1. Hf3PN (Cmcm): DFT-r2SCAN nearest-neighbour Hf–N distance 2.19 Å, nearest-neighbour Hf–P distance 2.59 Å
2. As1 Ga3 N5 Sb3 (P3m1): HLE17 average DOS within approximately ±0.4 eV of the Fermi level 0.231 states/eV per atom
3. Al6 As1 B1 N6 (R3m): DFT-r2SCAN frequency of the lowest Γ-point optical mode (negative values denote imaginary frequencies) 33.28 1/cm
4. Ca1 Fe2 Ni3 (P6/mmm): DFT-r2SCAN ΔE<sub>f</sub> -0.1 eV atom⁻¹
5. LaScPd2SnTe (P-4m2): DFT-PBEsol ρ<sub>calc</sub> 7.56 g/cm^3, Fermi-level density of states 0.14 per eV per atom
6. C5 Nb4 Ta1 (I4/m): DFT (LDA) (remark: doubtful: it includes the strain energy of another functional's geometry) ΔE<sub>f</sub> -0.6 eV atom⁻¹
7. Be1 Ru2 Ta1 (Fm-3m): DFT-r2SCAN DOS at E<sub>F</sub> with SOC 0.78 per eV per atom, cohesive energy with SOC 6.29 eV atom⁻¹
8. Np1 O6 Sb1 Tl1 (Imma): DFT-r2SCAN electron density-of-states effective mass 1.0 m0, N<sub>C</sub> (300 K) 2.6e+19 cm^-3, ΔE to next CB (same spin) 0.27 eV, m<sub>dh</sub>* 30 m0, effective density of states in the valence band at room temperature 4.2e+21 cm^-3, splitting between the top valence band and the next same-spin band 0.27 eV
9. rhombohedral Ba<sub>3</sub>Nb<sub>2</sub>O<sub>8</sub>(0001) grown on rhombohedral CdCl<sub>2</sub>(0001): r2SCAN+rVV10 work of separation per unit area 0.21 J m⁻², shortest interatomic distance across the interface 3.36 Å, interface dipole barrier -0.14 eV
10. Cl8 H2 K1 Re1 (P-1): r2SCAN+rVV10 electron band mass 5.40 m0
11. Au5 Hf1 (C2/m), (010) surface plane, thickness t = 7.9 Å: DFT-HSE06 (remark: doubtful: it includes the strain energy of another functional's geometry) surface energy 1.4 J m⁻²
12. Y3ScO6 (R3): r2SCAN+rVV10 ρ<sub>calc</sub> 4.96 g/cm^3, formation energy ΔE<sub>cp</sub> relative to the most competing phases 57 meV/atom, atomization energy per atom 7.30 eV atom⁻¹
13. Bi2 Co1 Fe1 O6 (P4mm): r2SCAN+U hydrostatic pressure coefficient of the energy gap 6.1 meV/GPa, theoretical hydrostatic deformation potential of the gap (dE_g/dlnV) -0.56 eV, theoretical slope of the minimum direct gap vs. ln(V/V<sub>0</sub>) 0.64 eV, logarithmic volume derivative of the magnetic moment 0.17, hydrostatic bulk modulus 90.4 GPa
14. Bi2 Mn1 Y6 (P-62m): r2SCAN+rVV10 logarithmic volume derivative of the magnetic moment 0.55, hydrostatic bulk modulus 55.8 GPa
15. L10 MnAl: DFT-PBEsol 300 K current-weighted mean free path of conduction electrons 11 nm, magnitude of the current spin polarization 0.0 %
16. Nb1 Ta5 W6 (Immm): DFT-r2SCAN bulk elastic modulus 254 GPa